[PBEsol+DMFT] orthorhombic MnZn2 (Pmn21): maximum dynamically screened moment of a d shell in the paramagnetic state = 2.751 μB, largest instantaneous d-shell magnetic moment = 3.071 μB